crystal & space group & functional & result \\
\hline
CuMgO3 & R-3 & PET-OMat-S (machine-learned potential) & unit cell volume (hexagonal axes, 30 atoms) 302.5 Å³; volume per atom 10.08 Å³ \\
Ti2HfS6 & R-3 & r2SCAN & volume of the conventional unit cell (hexagonal axes, 27 atoms) 575.9 Å³; volume per atom 21.33 Å³ \\
EuSb2O4Cl & P4/mmm & r2SCAN & cell volume (Z = 1) 127.8 Å³; volume per atom 15.98 Å³ \\
GaAl5N6 & Pm & PBEsol & cell volume V 127.5 Å³; number of atoms in the cell 12 \\
Pd5DyGe2 & Immm & PBEsol & conventional cell volume (Z = 2) 267.5 Å³ \\
PdNa2S2 & Cmc2_1 & r2SCAN & cell volume 395.9 Å³; number of atoms in the cell 20; volume per atom 19.80 Å³ \\
K2HfIrO6 & Fm-3m & r2SCAN & volume of the unit cell (Z = 4) 510.4 Å³ \\
ordered GaTe0.5Se0.5 & Fmmm & PBE & conventional cell volume 851.0 Å³; number of atoms in the cell 32; volume per atom 26.59 Å³ \\
TiTa3C2As2 & P3m1 & r2SCAN & unit cell volume 111.5 Å³; number of formula units Z 1 \\
Zn3Au5 & P4/mmm & PBEsol & unit cell volume 126.0 Å³; number of atoms in the cell 8 \\
Sr3AsBrCl2 & P4/mmm & r2SCAN+rVV10 & unit cell volume (Z = 1) 228.1 Å³; volume per atom 32.59 Å³ \\
Zr2PdAuGa4 & Amm2 & r2SCAN & conventional cell volume 274.7 Å³; number of formula units Z 2 \\